DFT results

compound  space group  theory  remark  result
alpha-SnS  Pnma  r2SCAN + SOC  The undoped crystal's own electrons and holes change the coefficient by 10 μV/K or more up to 10¹⁸ per cm³ at 600 K and up to 10¹⁹ at 900 K, and the second set's often at heavier doping and lower temperature too. Those values hang on the gap, and on giving electrons and holes the same relaxation time. r2SCAN usually makes a gap too narrow. HSE06 gives these bands a gap of 0.66 eV  intrinsic c-axis conductivity per unit relaxation time (σ_c/τ) at T = 300 K 0.00014 ×10¹⁸ per Ω m s; intrinsic c-axis conductivity per unit relaxation time (σ_c/τ) at T = 600 K 0.036 ×10¹⁸ per Ω m s; intrinsic c-axis conductivity per unit relaxation time (σ_c/τ) at T = 900 K 0.29 ×10¹⁸ per Ω m s
FePTe  No. 14  r2SCAN + SOC  The undoped crystal's own electrons and holes change the coefficient by 10 μV/K or more up to 10¹⁹ per cm³ at 900 K, and the second set's often at heavier doping and lower temperature too. Those values, of which some even have their sign reversed, hang on the gap, and on giving electrons and holes the same relaxation time. r2SCAN usually makes a gap too narrow  conductivity-to-relaxation-time ratio (undoped, most conductive direction, 600 K) 0.00082 ×10¹⁸ per Ω m s; conductivity-to-relaxation-time ratio (undoped, most conductive direction, 900 K) 0.045 ×10¹⁸ per Ω m s; undoped conductivity-to-relaxation-time ratio in the second most conductive principal direction at 600 K 0.00071 ×10¹⁸ per Ω m s; undoped conductivity-to-relaxation-time ratio in the second most conductive principal direction at 900 K 0.035 ×10¹⁸ per Ω m s; smallest eigenvalue of the σ/τ tensor at zero doping and 600 K 0.00071 ×10¹⁸ per Ω m s; smallest eigenvalue of the σ/τ tensor at zero doping and 900 K 0.035 ×10¹⁸ per Ω m s